Simulation summary

When CsLi$_2$Cd$_2$Cl$_7$ (No. 139) is calculated with r2SCAN+rVV10, the CBM effective mass is 0.51 m0. We ran r2SCAN+U on CsNiTiOF$_5$ (No. 74) and found that its CBM effective mass is 2.00 m0. When Ag$_3$Mg$_2$F$_7$ (No. 139) is calculated with r²SCAN, the CBM effective mass is 0.50 m0. We ran GGA-PBEsol on CsSrP (No. 129) and found that its CBM effective mass is 0.25 m0.